When AcO₂H₂Cl (space group P2₁/m) is calculated with r²SCAN + spin-orbit coupling, the valence-band spin-splitting energy is 0.00 meV, the valence-band spin-splitting coefficient α is 0.00 eV Å, the conduction-electron spin splitting is 0.00 meV and the spin-splitting strength α in the conduction band is 0.00 eV Å.
We ran r²SCAN + spin-orbit coupling on TlICl (space group I4/mmm) and found that its valence-band spin-splitting energy is 0.00 meV, its valence-band spin-splitting coefficient α is 0.00 eV Å, its conduction-electron spin splitting is 0.00 meV and its spin-splitting strength α in the conduction band is 0.00 eV Å.
When vuagnatite (CaAlSiO₅H) is calculated with r²SCAN + spin-orbit coupling, the valence-band spin-splitting energy is 2 meV and the conduction-electron spin splitting is 0.00 meV.
When AlBa₃N₃ (space group P6₃/m) is calculated with r²SCAN + spin-orbit coupling, the valence-band spin-splitting energy is 0.00 meV, the valence-band spin-splitting coefficient α is 0.00 eV Å, the conduction-electron spin splitting is 0.00 meV and the spin-splitting strength α in the conduction band is 0.00 eV Å.
We ran r²SCAN + spin-orbit coupling on K2C6O4Br2·2H2O (space group P21/c) and found that its valence-band spin-splitting energy is 0.00 meV, its valence-band spin-splitting coefficient α is 0.00 eV Å, its conduction-electron spin splitting is 0.00 meV and its spin-splitting strength α in the conduction band is 0.00 eV Å.
We ran r²SCAN + spin-orbit coupling on HfGeCl₆ (space group P3̄1c) and found that its valence-band spin-splitting energy is 0.00 meV, its valence-band spin-splitting coefficient α is 0.00 eV Å, its conduction-electron spin splitting is 0.00 meV and its spin-splitting strength α in the conduction band is 0.00 eV Å.
When Cs₂P₃ (space group Fddd) is calculated with r²SCAN + spin-orbit coupling, the valence-band spin-splitting energy is 0.00 meV, the valence-band spin-splitting coefficient α is 0.00 eV Å, the conduction-electron spin splitting is 0.00 meV and the spin-splitting strength α in the conduction band is 0.00 eV Å.
We ran r²SCAN + spin-orbit coupling on CuLiTe (space group P4/nmm) and found that its valence-band spin-splitting energy is 0.00 meV, its valence-band spin-splitting coefficient α is 0.00 eV Å, its conduction-electron spin splitting is 0.00 meV and its spin-splitting strength α in the conduction band is 0.00 eV Å.
We ran r²SCAN + spin-orbit coupling on Bi₃B₇O₁₂ (space group P1̄) and found that its valence-band spin-splitting energy is 0.00 meV, its valence-band spin-splitting coefficient α is 0.00 eV Å, its conduction-electron spin splitting is 0.00 meV and its spin-splitting strength α in the conduction band is 0.00 eV Å.
When ordered Sn₀.₇₅Ge₀.₂₅O₂ (space group Immm) is calculated with r²SCAN + spin-orbit coupling, the valence-band spin-splitting energy is 0.00 meV, the valence-band spin-splitting coefficient α is 0.00 eV Å, the conduction-electron spin splitting is 0.00 meV and the spin-splitting strength α in the conduction band is 0.00 eV Å.
When Ce₃Rb₄S₈ (space group R3̄m) is calculated with r²SCAN + spin-orbit coupling, the valence-band spin-splitting energy is 0.00 meV, the valence-band spin-splitting coefficient α is 0.00 eV Å, the conduction-electron spin splitting is 0.00 meV and the spin-splitting strength α in the conduction band is 0.00 eV Å.
When Zr₅CaBa₄O₁₅ (space group I4̄2m) is calculated with r²SCAN + spin-orbit coupling, the valence-band spin-splitting energy is 0.00 meV and the conduction-electron spin splitting is 0.00 meV.
When Ba2Ag2TeSe2 (space group C2/m) is calculated with r²SCAN + spin-orbit coupling, the valence-band spin-splitting energy is 0.00 meV, the valence-band spin-splitting coefficient α is 0.00 eV Å, the conduction-electron spin splitting is 0.00 meV and the spin-splitting strength α in the conduction band is 0.00 eV Å.
We ran r²SCAN + spin-orbit coupling on Rb6H5I (space group C2/m) and found that its valence-band spin-splitting energy is 0.00 meV, its valence-band spin-splitting coefficient α is 0.00 eV Å, its conduction-electron spin splitting is 0.00 meV and its spin-splitting strength α in the conduction band is 0.00 eV Å.
When CeTlCsBr₆ (space group P3̄1c) is calculated with r²SCAN + spin-orbit coupling, the valence-band spin-splitting energy is 0.00 meV, the valence-band spin-splitting coefficient α is 0.00 eV Å, the conduction-electron spin splitting is 0.00 meV and the spin-splitting strength α in the conduction band is 0.00 eV Å.
When ZnSrPF (space group P4/nmm) is calculated with r²SCAN + spin-orbit coupling, the valence-band spin-splitting energy is 0.00 meV, the valence-band spin-splitting coefficient α is 0.00 eV Å, the conduction-electron spin splitting is 0.00 meV and the spin-splitting strength α in the conduction band is 0.00 eV Å.